4H-SnSe<sub>2</sub>, CB electrons; r2SCAN + SOC (remark: The undoped crystal's own electrons and holes change the coefficient by 10 μV/K or more up to 10¹⁸ per cm³ at 600 K and up to 10¹⁹ at 900 K, and the second set's often at heavier doping and lower temperature too. Those values hang on the gap, and on giving electrons and holes the same relaxation time. r2SCAN usually makes a gap too narrow. HSE06 gives these bands a gap of 1.03 eV); S (600 K, doping 1e+18 cm⁻³) -532 μV K⁻¹; S (600 K, doping 1e+19 cm⁻³) -348 μV K⁻¹; S (600 K, doping 1e+20 cm⁻³) -166 μV K⁻¹; S (600 K, doping 1e+21 cm⁻³) -57 μV K⁻¹
Li<sub>2</sub>Cu<sub>2</sub>TeO<sub>6</sub> in C2/m, (1 0 -1)-oriented surface, top layer O, then 2 O; r²SCAN; γ<sub>surf</sub> 0.84 J m-2
CuAs<sub>2</sub>O<sub>6</sub> in P4<sub>2</sub>/mnm; r2SCAN+U; formation energy relative to the convex hull 101 meV per atom; ρ 6.09 g/cm^3
Rb<sub>2</sub>HoGaI<sub>6</sub> in R-3; r2SCAN+rVV10; E<sub>form</sub> -1.38 eV per atom
CsRbPdI4 in Pmmm; r2SCAN + SOC; SOC-induced valence-band spin splitting 0.00 meV; linear spin-splitting coefficient for holes 0.00 eV Å; spin splitting of the conduction band 0.00 meV; linear spin-splitting coefficient of the conduction band 0.00 eV Å
In<sub>3</sub>GaBi in P2<sub>1</sub>/m; r2SCAN+rVV10; zz component of the Ga electric-field-gradient tensor in its principal axis system 4.43 ×10²¹ V/m²; EFG asymmetry parameter η at the Ga site 0.42; abs(C<sub>Q</sub>) for Ga 18.3 MHz; frequency of the uppermost Ga NQR line 9.42 MHz; zz component of the Bi electric-field-gradient tensor in its principal axis system -14.8 ×10²¹ V/m²; EFG asymmetry parameter η at the Bi site 0.95
ZrNbW in Imma; r²SCAN; volume 19.3 A^3/atom
Ca<sub>2</sub>Ir<sub>3</sub>PdGa<sub>4</sub> in P-4m2, (1 0 0)-oriented surface, top layer CaIrPdGa<sub>2</sub>, then CaIr<sub>2</sub>Ga<sub>2</sub>; r²SCAN; electron work function 3.95 eV
Cd3Te2S in P3m1; derived from AMSET without the carriers' screening of phonons (r2SCAN's bands fitted to HSE06's, with spin-orbit coupling), and from the phonons' Boltzmann equation (r2SCAN+rVV10); peak n-type ZT at 900 K with the lattice thermal conductivity scaled from 300 K 0.42
CsRu(PO<sub>4</sub>)<sub>2</sub> in P-3; r²SCAN; E<sub>form</sub> -2.00 eV per atom
Ag<sub>3</sub>GeS<sub>4</sub> in I-42m; r²SCAN; mean Bader charge on silver atoms 0.49 e; mean Bader charge on germanium atoms 1.40 e; mean Bader charge on sulfur atoms -0.72 e
La<sub>2</sub>Au<sub>3</sub>ZnSi<sub>4</sub> in P-4m2; r²SCAN; zz component of the La electric-field-gradient tensor in its principal axis system 4.79 ×10²¹ V/m²; EFG asymmetry parameter η at the La site 0.38; abs(C<sub>Q</sub>) for La 23.8 MHz; frequency of the uppermost La NQR line 5.03 MHz; zz component of the Zn electric-field-gradient tensor in its principal axis system -4.19 ×10²¹ V/m²; EFG asymmetry parameter η at the Zn site 0.00
Nb<sub>2</sub>P<sub>4</sub>O<sub>15</sub> in P2<sub>1</sub>; r²SCAN; shear modulus 34.6 GPa; elastic modulus (E) 80.4 GPa; Poisson's ratio ν 0.16; ρ 3.09 g/cm^3; bulk modulus under hydrostatic loading 36.0 GPa; universal anisotropy index (5G_V/G<sub>R</sub> + K<sub>V</sub>/K<sub>R</sub> − 6) 2.2
LaRhGeO in P4/nmm; r²SCAN; calculated band gap 0.00 eV
Y5AgAu4 in P4/mmm; r²SCAN; Im ε<sub>inter</sub> at ħω = 0.5 eV 51; Im ε<sub>inter</sub> at ħω = 0.75 eV 49; Im ε<sub>inter</sub> at ħω = 1 eV 28; Im ε<sub>inter</sub> at ħω = 1.25 eV 11; Im ε<sub>inter</sub> at ħω = 1.5 eV 5.8; Im ε<sub>inter</sub> at ħω = 2 eV 4.9
rutile MgF<sub>2</sub> in P4<sub>2</sub>/mnm, O<sub>F</sub> center; DD-RSH-CAM (remark: further charges may be stable); acceptor level (0/-) above E<sub>v</sub> 8.98 eV; acceptor level (0/-) below E<sub>c</sub> 5.26 eV
Au<sub>6</sub>Zn<sub>8</sub>Ga in R-3; r²SCAN; zz component of the Ga electric-field-gradient tensor in its principal axis system 10.7 ×10²¹ V/m²; EFG asymmetry parameter η at the Ga site 0.00; abs(C<sub>Q</sub>) for Ga 44.0 MHz; frequency of the uppermost Ga NQR line 22.0 MHz
ScHf<sub>2</sub>Zr<sub>5</sub> in I4/mmm; r²SCAN; volume 23.1 A^3/atom
černýite (Cu<sub>2</sub>CdSnS<sub>4</sub>), Ge<sub>Cd</sub> center, 1 out of 4; r²SCAN; strong-absorption onset (α = 10 μm⁻¹) 1.481 eV; reflectance at 589 nm 25.11 %; real part of the complex refractive index at 589 nm 2.799; Im(ñ) at 589 nm 0.720; real part of the complex refractive index at 193 nm 2.230; Im(ñ) at 193 nm 1.861
monoclinic HfO<sub>2</sub>, La<sub>Hf</sub>–Mg<sub>Hf</sub> complex; r²SCAN; binding energy of the complex for La<sub>Hf</sub><sup>-</sup> + Mg<sub>Hf</sub><sup>2-</sup> -> (La<sub>Hf</sub>-Mg<sub>Hf</sub>)<sup>3-</sup> (isolated defects minus complex) -0.12 eV
Y<sub>5</sub>Hf<sub>3</sub>As<sub>8</sub> in R-3m, Ge<sub>As</sub> center (next to 3 Hf and 3 Y), 1 out of 16; LDA; mean density of states in a window of roughly ±0.4 eV centred on E<sub>F</sub> 0.296 states/eV per atom
ζ-FeZn<sub>13</sub>; r²SCAN; ρ 7.62 g/cm^3 [observed: density = 7.18 g/cm³ (monoclinic)]
monoclinic BiVO<sub>4</sub>(010)/SiO<sub>2</sub>(001) (P4<sub>1</sub>2<sub>1</sub>2) heterostructure; r2SCAN+rVV10 with HSE06 band edges; VBO (BiVO<sub>4</sub> − SiO<sub>2</sub>) 1.28 eV; CBO (BiVO<sub>4</sub> − SiO<sub>2</sub>) -3.14 eV
Sn<sub>2</sub>Te<sub>5</sub> in C2/m; PET-MAD-S 1.6 (machine-learned potential); E<sub>form</sub> -0.10 eV per atom
La<sub>6</sub>SnSe<sub>5</sub> in C2/m; r2SCAN+rVV10; absorption cross section per particle volume (C<sub>abs</sub>/V) for a small sphere immersed in water, 400 to 700 nm 21 μm²/μm³; absorption cross section per particle volume (C<sub>abs</sub>/V) for a small sphere immersed in water, 700 to 1350 nm 18 μm²/μm³
Y(CN2)F in P21/m, O on F's site; r2SCAN with HSE06 band edges (remark: further charges may be stable); acceptor level (0/-) above E<sub>v</sub> 1.00 eV; acceptor level (0/-) below E<sub>c</sub> 3.56 eV
YSc<sub>2</sub>Hf<sub>3</sub>N<sub>6</sub> in C2/m; r²SCAN; calculated band gap in the presence of spin-orbit coupling 0.00 eV
K2NiF4-type Ca<sub>2</sub>GeO<sub>4</sub>; r²SCAN; shear modulus 96.2 GPa; elastic modulus (E) 239 GPa; Poisson's ratio ν 0.24; ρ 4.42 g/cm^3; bulk modulus under hydrostatic loading 155 GPa; universal anisotropy index (5G_V/G<sub>R</sub> + K<sub>V</sub>/K<sub>R</sub> − 6) 0.04 [observed: density = 4.42 g/cm³ (K2NiF4 type, 298 K, X-ray density, X-ray powder diffraction)]
La2Pd4AlSi3 in P-4m2; r²SCAN; absorption cross section per particle volume (C<sub>abs</sub>/V) for a small sphere immersed in water, 400 to 700 nm 25 μm²/μm³; absorption cross section per particle volume (C<sub>abs</sub>/V) for a small sphere immersed in water, 700 to 1350 nm 7.3 μm²/μm³
Li2Sb(CO3)(PO4) in P21/m; r2SCAN shifted to the HSE06 gap; photon energy at which the direct absorption coefficient reaches 1 μm⁻¹ 5.51 eV; calculated absorption onset relative to the band gap 0.00 eV; photon energy at which the direct absorption coefficient reaches 10 μm⁻¹ 5.55 eV; 589 nm absorption coefficient due to k-conserving transitions 0.00 per μm; theoretical maximum power conversion efficiency of a 0.5 μm thick solar cell from direct absorption 0.0 %
Li<sub>3</sub>Sr<sub>2</sub>NbN<sub>4</sub> in Pnnm, (0 1 0)-oriented surface, top layer half a layer of N, then half a layer of Sr, half a layer of N and Li<sub>2</sub>Nb; r²SCAN; energy of occupied surface states above the valence band maximum 0.84 eV; offset of the empty surface band minimum below the bulk CBM 0.76 eV; isotropic part of the surface stress tensor (positive for tension) -0.3 N/m
InAl<sub>2</sub>B<sub>2</sub>N<sub>5</sub> in Imm2, -3% [001] uniaxial strain; DSH; calculated band gap 4.35 eV